Simulation summary

| formula | space group | method | result |
|---|---|---|---|
| AlW₂Si₃ | P4mm | DFT (r2SCAN) | energy above hull (E_hull) 11 meV/atom; atomisation energy per atom 5.86 eV atom⁻¹; density of states at the Fermi level 0.32 per eV per atom; band value of the electronic specific heat coefficient 4.56 mJ/(mol K²); mass density 9.59 g cm⁻³; formation energy E_f calculated with spin–orbit coupling (SOC) -0.253 eV atom⁻¹ |
| CaZrCu4Al2 | P-6m2 | DFT (r2SCAN) | energy above hull (E_hull) 53 meV/atom; atomisation energy per atom 4.11 eV atom⁻¹; density of states at the Fermi level 0.46 per eV per atom; band value of the electronic specific heat coefficient 8.64 mJ/(mol K²); mass density 5.48 g cm⁻³ |
| ScP₂S₆ | R3 | r2SCAN+rVV10 | vibrational entropy at 50 K 24.3 J/(mol K); vibrational entropy at 100 K 76.5 J/(mol K); vibrational entropy at 200 K 171.9 J/(mol K); vibrational entropy at 298 K 243.9 J/(mol K); vibrational entropy at 600 K 387.9 J/(mol K); vibrational entropy at 1000 K 499.5 J/(mol K) |
| In₃Ni₃Y₂La | Amm2 | DFT (r2SCAN) | energy above hull (E_hull) 24 meV/atom; atomisation energy per atom 4.23 eV atom⁻¹; density of states at the Fermi level 0.73 per eV per atom; band value of the electronic specific heat coefficient 15.39 mJ/(mol K²); mass density 7.45 g cm⁻³ |